r2SCAN run on Ca2TiIr3 in P63/mmc finished: ε″ (interband, 0.5 eV) = 43, ε″ (interband, 0.75 eV) = 31, ε″ (interband, 1 eV) = 29, ε″ (interband, 1.25 eV) = 34, ε″ (interband, 1.5 eV) = 29, ε″ (interband, 2 eV) = 26
r2SCAN run on monoclinic Co₂Sb₃Te in Pm finished: ε″ (interband, 3 eV) = 26, ε″ (interband, 5 eV) = 8.8
r2SCAN run on orthorhombic Y₂ZrRu in Imm2 finished: ε″ (interband, 0.5 eV) = 48, ε″ (interband, 0.75 eV) = 48, ε″ (interband, 1 eV) = 37, ε″ (interband, 1.25 eV) = 28, ε″ (interband, 1.5 eV) = 24, ε″ (interband, 2 eV) = 18
r2SCAN run on orthorhombic Y₃Ni₃Ir in Cmcm finished: ε″ (interband, 0.5 eV) = 57, ε″ (interband, 0.75 eV) = 49, ε″ (interband, 1 eV) = 41, ε″ (interband, 1.25 eV) = 35, ε″ (interband, 1.5 eV) = 30, ε″ (interband, 2 eV) = 22
r2SCAN run on orthorhombic Zr₂Pt₃Si₄ in Cmce finished: ε″ (interband, 0.5 eV) = 42, ε″ (interband, 0.75 eV) = 32, ε″ (interband, 1 eV) = 28, ε″ (interband, 1.25 eV) = 26, ε″ (interband, 1.5 eV) = 24, ε″ (interband, 2 eV) = 22
r2SCAN run on orthorhombic Mg₃Au₃Zn₂ in Immm finished: ε″ (interband, 3 eV) = 5.0, ε″ (interband, 5 eV) = 2.7
r2SCAN run on orthorhombic Pr₂Co₂SiC in Immm finished: ε″ (interband, 3 eV) = 8.5, ε″ (interband, 5 eV) = 9.5
r2SCAN run on tetragonal LaY₂MgN in P4/mmm finished: ε″ (interband, 3 eV) = 8.7, ε″ (interband, 5 eV) = 4.2
r2SCAN+U run on BiCr2TiO8 in Cmmm finished: ε″ (interband, 3 eV) = 3.1, ε″ (interband, 5 eV) = 5.6
r2SCAN run on monoclinic Y₂W₂Si₂C in C2/m finished: ε″ (interband, 0.5 eV) = 46, ε″ (interband, 0.75 eV) = 32, ε″ (interband, 1 eV) = 25, ε″ (interband, 1.25 eV) = 24, ε″ (interband, 1.5 eV) = 22, ε″ (interband, 2 eV) = 17
r2SCAN run on triclinic Mg₂In₃Ga₄ in P1̄ finished: ε″ (interband, 0.5 eV) = 172, ε″ (interband, 0.75 eV) = 111, ε″ (interband, 1 eV) = 75, ε″ (interband, 1.25 eV) = 62, ε″ (interband, 1.5 eV) = 51, ε″ (interband, 2 eV) = 30
r2SCAN run on Heusler Rh2CuSn in Fm-3m finished: ε″ (interband, 3 eV) = 10, ε″ (interband, 5 eV) = 5.0
r2SCAN run on HfSb in Cmcm finished: ε″ (interband, 3 eV) = 15, ε″ (interband, 5 eV) = 15
r2SCAN run on NiIr3 in P4/mmm finished: ε″ (interband, 3 eV) = 17, ε″ (interband, 5 eV) = 5.5
r2SCAN run on Sc6Pt2Ga in Immm finished: ε″ (interband, 3 eV) = 11, ε″ (interband, 5 eV) = 8.8
r2SCAN run on tetragonal MgAg₂ in I4/mmm finished: ε″ (interband, 3 eV) = 6.4, ε″ (interband, 5 eV) = 3.4
r2SCAN run on tetragonal Sr₂Au₄Zn₃Si in P4̄m2 finished: ε″ (interband, 0.5 eV) = 87, ε″ (interband, 0.75 eV) = 54, ε″ (interband, 1 eV) = 40, ε″ (interband, 1.25 eV) = 36, ε″ (interband, 1.5 eV) = 32, ε″ (interband, 2 eV) = 21
r2SCAN run on tetragonal Zr₁₂PdZn₃ in P4/mmm finished: ε″ (interband, 3 eV) = 12, ε″ (interband, 5 eV) = 6.4
r2SCAN run on hexagonal NdNiAl in P6̄2m finished: ε″ (interband, 0.5 eV) = 75, ε″ (interband, 0.75 eV) = 53, ε″ (interband, 1 eV) = 43, ε″ (interband, 1.25 eV) = 27, ε″ (interband, 1.5 eV) = 19, ε″ (interband, 2 eV) = 23
r2SCAN run on orthorhombic La₂Pt₂In in Cmmm finished: ε″ (interband, 0.5 eV) = 53, ε″ (interband, 0.75 eV) = 35, ε″ (interband, 1 eV) = 30, ε″ (interband, 1.25 eV) = 24, ε″ (interband, 1.5 eV) = 20, ε″ (interband, 2 eV) = 13
r2SCAN run on orthorhombic Pd₆AuGa₂ in Fmmm finished: ε″ (interband, 0.5 eV) = 48, ε″ (interband, 0.75 eV) = 33, ε″ (interband, 1 eV) = 30, ε″ (interband, 1.25 eV) = 23, ε″ (interband, 1.5 eV) = 19, ε″ (interband, 2 eV) = 14
r2SCAN run on tetragonal BaLaMg₂ in P4/mmm finished: ε″ (interband, 3 eV) = 8.4, ε″ (interband, 5 eV) = 3.6
r2SCAN run on tetragonal La₂Zn₇Sn in P4̄m2 finished: ε″ (interband, 3 eV) = 13, ε″ (interband, 5 eV) = 7.5
r2SCAN+rVV10 run on monoclinic Ru₂TeSe₃ in Pm finished: ε″ (interband, 3 eV) = 15, ε″ (interband, 5 eV) = 7.8
r2SCAN run on tetragonal Ca₂AuGa₁₂ in P4/mmm finished: ε″ (interband, 0.5 eV) = 60, ε″ (interband, 0.75 eV) = 41, ε″ (interband, 1 eV) = 35, ε″ (interband, 1.25 eV) = 32, ε″ (interband, 1.5 eV) = 31, ε″ (interband, 2 eV) = 29
r2SCAN run on orthorhombic Sr₂Ni₅Zn₅ in Pmmm finished: ε″ (interband, 3 eV) = 10, ε″ (interband, 5 eV) = 4.4
r2SCAN run on rhombohedral Ba₂Mg₆ZnGa in R3̄m finished: ε″ (interband, 3 eV) = 8.7, ε″ (interband, 5 eV) = 2.3
r2SCAN run on tetragonal CoRh₂Ir in I4̄m2 finished: ε″ (interband, 0.5 eV) = 132, ε″ (interband, 0.75 eV) = 89, ε″ (interband, 1 eV) = 75, ε″ (interband, 1.25 eV) = 69, ε″ (interband, 1.5 eV) = 64, ε″ (interband, 2 eV) = 45
r2SCAN run on hexagonal NbVCP in P6₃mc finished: ε″ (interband, 0.5 eV) = 53, ε″ (interband, 0.75 eV) = 45, ε″ (interband, 1 eV) = 41, ε″ (interband, 1.25 eV) = 33, ε″ (interband, 1.5 eV) = 26, ε″ (interband, 2 eV) = 19
r2SCAN run on tetragonal BaMgGe in P4/nmm finished: ε″ (interband, 3 eV) = 18, ε″ (interband, 5 eV) = 5.1
r2SCAN run on Nb5Ru6Sn in Immm finished: ε″ (interband, 0.5 eV) = 53, ε″ (interband, 0.75 eV) = 38, ε″ (interband, 1 eV) = 38, ε″ (interband, 1.25 eV) = 42, ε″ (interband, 1.5 eV) = 37, ε″ (interband, 2 eV) = 33
r2SCAN+rVV10 run on CaAg2SiTe4 in I222 finished: ε″ (interband, 3 eV) = 9.9, ε″ (interband, 5 eV) = 10